Simulation summary

Y6SiS5 (space group C2/m, No. 12) | r2SCAN | nearest neighbours (Y–Si): 2.76 Å | nearest neighbours (Y–S): 2.79 Å
CuBaP2O7 (space group P-1, No. 2) | r2SCAN | elastic constant (C45): -4.2 GPa | elastic constant (C46): 0.2 GPa | elastic constant (C56): 4.8 GPa
Y4Ag3Zn (space group P4/mmm), Ga substituting for Zn, 1 in 4 | r2SCAN | substitution energy: -0.58 eV
A-site-ordered perovskite strontium copper titanate | r²SCAN+U | Neel temperature: 13 K | mean field temperature: 16 K | Curie Weiss temperature: -6.6 K | magnon bandwidth: 14 meV | fastest magnon speed: 3.5 km/s
NiFe3P4 (space group Pm, No. 6) | r2SCAN | volume: 11.6 Å³ per atom
SnAlAu3 (space group C2/m, No. 12) | r2SCAN | states at the Fermi level: 0.36 per eV per atom
NpPaCs2Se6 (space group Fm-3m, No. 225) | r²SCAN+rVV10 | states at the Fermi level per eV per atom of its element (Pa 6d): 0.009 | states at the Fermi level per eV per atom of its element (Pa 5f): 0.19 | states at the Fermi level per eV per atom of its element (Np 6d): 0.030 | states at the Fermi level per eV per atom of its element (Np 5f): 1.02 | states at the Fermi level per eV per atom of its element (Se 4p): 0.83
BiInS (space group C2/m) | r²SCAN+rVV10 | elastic constant (C44): 18.9 GPa | elastic constant (C55): 10.9 GPa | elastic constant (C66): 10.2 GPa | elastic constant (C15): 2.1 GPa | elastic constant (C25): 6.2 GPa | elastic constant (C35): -5.0 GPa
Ga6ZrY (space group P4/mmm, No. 123) | r2SCAN | states at the Fermi level: 0.27 per eV per atom
AlHg2CuS4 (110) (space group I-4, No. 82) | r2SCAN | surface energy: 0.54 J/m²
Cu2HgSiSe2S2 (space group C2) | r²SCAN+SOC (remark: The undoped crystal's own electrons and holes change the coefficient by 10 μV/K or more up to 10¹⁸ per cm³ at 600 K and up to 10¹⁹ at 900 K, and the second set's often at heavier doping and lower temperature too. Those values, of which some even have their sign reversed, hang on the gap, and on giving electrons and holes the same relaxation time. r2SCAN usually makes a gap too narrow. HSE06 gives these bands a gap of 1.19 eV) | undoped conductivity over relaxation time (third, 300 K): 0.00022 ×10¹⁸ per Ω m s | undoped conductivity over relaxation time (third, 600 K): 0.054 ×10¹⁸ per Ω m s | undoped conductivity over relaxation time (third, 900 K): 0.42 ×10¹⁸ per Ω m s
monoclinic gallium oxide, Mg–S complex (Mg_Ga–S_O) | HSE06 (remark: Mg_Ga–S_O(+5) has rearranged away from the named sites; Mg_Ga–S_O(+5) may not be converged; S_O(+4) may not be converged; the host may rearrange around S_O(+4)) | binding energy (positive if they attract) (Fermi level at the host's own trapped hole's level): 3.49 eV